First-principles data

Task: estimate the MACE-MPA-0 (machine-learned potential) result for Y6NbO12 in R-3, rhombohedral.
Answer: volume of the unit cell (hexagonal axes) 797.8 Å³ and number of atoms in the cell 57

Q: What does DFT (PBEsol) give for CdGa4Se7 in C2/c, monoclinic?
A: The volume of the unit cell is 1249 Å³ and the number of formula units Z is 4.

Task: estimate the r²SCAN+D3(BJ)-ATM result for SrCaTi2N4 in P4mm, tetragonal.
Answer: volume of the unit cell 110.8 Å³ and number of atoms in the cell 8

Q: What does MACE-MPA-0 (machine-learned potential) give for hafnium disilicide in P6/mmm, hexagonal?
A: The volume of the unit cell is 50.60 Å³, the number of formula units Z is 1 and the volume per atom is 16.87 Å³.

Q: What does HISS+SOC give for Zn4S3Te in R3m, rhombohedral?
A: The volume of the unit cell (hexagonal axes) is 519.8 Å³, the number of formula units Z is 3 and the volume per atom is 21.66 Å³.

Task: estimate the rev-vdW-DF2 result for MoWGe4 in Cmmm, orthorhombic.
Answer: volume of the unit cell 188.6 Å³ and number of formula units Z 2

Q: What does DFT (r2SCAN) give for TiPtSi in P6_3mc, hexagonal?
A: The volume of the unit cell (Z = 2) is 92.13 Å³.

Q: What does PW91 give for Li18Si7Ge in P3m1?
A: The volume of the unit cell is 398.3 Å³ and the number of atoms in the cell is 26.

Q: What does DFT (r2SCAN) give for CuPt3Cd8 in Pm-3m?
A: The volume of the unit cell is 255.3 Å³, the number of atoms in the cell is 12 and the volume per atom is 21.27 Å³.

Task: estimate the DFT (PBEsol) result for VZrS4 in I-4, tetragonal.
Answer: volume of the unit cell (Z = 2) 291.1 Å³

Q: What does TM give for Au2Se in Pn-3m?
A: The volume of the unit cell is 166.7 Å³ and the number of atoms in the cell is 6.

Task: estimate the DFT (r2SCAN) result for La2Ir3CuSn4 in P-4m2, tetragonal.
Answer: volume of the unit cell (Z = 1) 220.2 Å³ and volume per atom 22.02 Å³